First-principles data

compound	space group	functional	result
rhombohedral ScInN2	R-3m, #166	optB88-vdW	unit-cell volume (hexagonal axes, 12 atoms) 146.4 Å³
orthorhombic CuZnBi	Cmcm, #63	optPBE-vdW	unit-cell volume (Z = 4) 254.7 Å³